Y3InP (Pnma)
functional: r2SCAN+rVV10
unit cell volume (Z = 4): 536.8 Å³

Si4Ge3C (Cm)
functional: PET-MAD-S 1.6 (machine-learned potential)
unit cell volume (16 atoms): 290.2 Å³
volume per atom: 18.14 Å³

orthorhombic In3GaAs2Sb2 (Pmm2)
functional: DFT (r2SCAN)
unit cell volume: 241.9 Å³
number of formula units Z: 1

rhombohedral V3Mn4Ga (R3)
functional: DFT (r2SCAN)
unit cell volume (hexagonal axes): 329.5 Å³
number of formula units Z: 3